At the r²SCAN+U level, K4U3NbO12 in Im-3m shows a volume per atom of 15.2 Å³ per atom. According to DFT-PBEsol, Al2In4PAs5 in P3m1 has a volume per atom of 25.8 Å³ per atom. At the DFT (r2SCAN) level, Hf2TlC in P63/mmc shows a volume per atom of 17.8 Å³ per atom. According to DFT-PBEsol, Cu2MgBaP2 in P-3m1 ((10-10) biaxial strain, ε = -1.5%) has a volume per atom of 17.8 Å³ per atom. According to SevenNet-l3i5 (machine-learned potential), PbCd8 in I4/mmm has a volume per atom of 24.3 Å³ per atom. According to r²SCAN+U, NbNiSr2O6 in I4/m has a volume per atom of 12.1 Å³ per atom. According to DFT (r2SCAN), In7ZnBa2 in P-4m2 has a volume per atom of 29.1 Å³ per atom. According to DFT (r2SCAN), Rh5Zn2Al in I4/mmm has a volume per atom of 13.5 Å³ per atom.